DFT results

Mg3MnRu3Sb3O20 (space group Cmm2) by r2SCAN -> net magnetic moment 1.95 μB per formula unit
Zr4FeAg (space group P4/mcc) by r2SCAN -> net magnetic moment 0.00 μB per formula unit